AlBaBO₃F₂ [P6₃/m], P = 12 GPa / HSE06+BSE / Eb^exc of the direct-exciton ground state 1.764 eV / optical gap (lowest bright exciton) 7.934 eV / refractive index at 589 nm including excitonic effects 1.757
LiHClBr [Cm] / HSE06+BSE / Eb^exc of the direct-exciton ground state 0.983 eV / optical gap (lowest bright exciton) 5.254 eV / refractive index at 589 nm including excitonic effects 1.811
tetragonal NbLaO₄ / G0W0+BSE (remark: doubtful) / Eb^exc of the direct-exciton ground state 0.915 eV / optical gap (lowest bright exciton) 5.784 eV / refractive index at 589 nm including excitonic effects 2.102; vs experimental value: NbLaO4 (fergusonite, C2/c): refractive index 2.077 (single crystal, least principal value)
PNO₂F₆ [Cmmm], P = 0.5 GPa / HSE06+BSE / Eb^exc of the direct-exciton ground state 2.943 eV / optical gap (lowest bright exciton) 3.857 eV